First-principles data

compound & symmetry & method & maximum PM-phase persistent d-shell moment [μB] & highest instantaneous on-site magnetic moment of the d electrons [μB] \\
\hline
MnGeBr4 & C2/m & PBEsol+DMFT & 4.870 & 4.883 \\